Computed values

Ti3AsN in P63/mmc by DFT (r2SCAN) -> average volume per atom 13.7 A^3/atom
monoclinic Ag5ScSe4 in C2/m, #12 by DFT (r2SCAN) -> average volume per atom 21.2 A^3/atom